Boltzmann equation in r²SCAN, with As's mass set to 27 run on AlAsO4 (space group I41md), temperature: 300, grain: 20, mass of: As, mass: 27.0 finished: mean lattice thermal conductivity in grains of 20 nm at 300 K by the Boltzmann equation in r2SCAN, with one element's mass changed = 12.80 W/(m K)